Calculated properties

formula; space group; method; result
wurtzite magnesium selenide; -; PET-MAD-S 1.6 (machine-learned potential); unit cell volume (4 atoms) 105.6 Å³
Mg2NiCu3; R-3m; r²SCAN; "unit cell volume (hexagonal axes) 246.8 Å³; number of formula units Z 3"
cobalt rhodite; Fd-3m; r2SCAN+U; "unit cell volume 620.5 Å³; number of formula units Z 8"
Rb3HoTm2S6; C2/m; r2SCAN+rVV10; unit cell volume (Z = 2) 629.0 Å³
Na2Ca3AuSb3; Amm2; HSE06; "unit cell volume 509.9 Å³; number of formula units Z 2"
Na5AuCl4; C2/m; GGA-PBEsol; "unit cell volume 456.6 Å³; number of atoms in the cell 20"
NbMoC2; P63/mmc; PET-OMat-S (machine-learned potential); "unit cell volume 89.02 Å³; number of formula units Z 2"
Pd5PbSi; P4/mmm; r²SCAN; unit cell volume (Z = 1) 113.1 Å³